DFT results

Task: estimate the r²SCAN result for Co2NiPtAl4 in R-3m.
Answer: single-crystal elastic constant C11 332 GPa, single-crystal elastic constant C12 108 GPa, single-crystal elastic constant C13 90.5 GPa, single-crystal elastic constant C33 351 GPa, single-crystal elastic constant C44 90.7 GPa and single-crystal elastic constant C14 -31.5 GPa